Computed values

formula	space group	system	theory	result
2H-TaS2	P63/mmc	sheet, 2 layers	vdW-DF-C09	cleavage energy E$_{cl}$ 0.5 J/m²
RuFeRa$_2$O$_6$	R-3m	-	r2SCAN+U	calculated energy gap 1.2 eV